Simulation summary

Compound & Space group & Theory & Result \\
\hline
bcc Mg & - & DFT (LDA) & cell volume 42.79 Å³; number of atoms in the cell 2 \\
CuAu-I ordered InGaAs$_2$ & P$\bar{4}$m2, #115 & DFT-PBEsol & cell volume 101.4 Å³; number of formula units Z 1; volume per atom 25.36 Å³ \\